DFT results

## (001) AgSc(SO4)2 surface [C2/m], terminated by a half layer of Ag, with O beneath
DFT (r2SCAN) results
theoretical surface electronic gap: 3.31 eV

## (110) GAG garnet surface, terminated by a half layer of Al, with O beneath
DFT (r2SCAN) results
theoretical surface electronic gap: 3.81 eV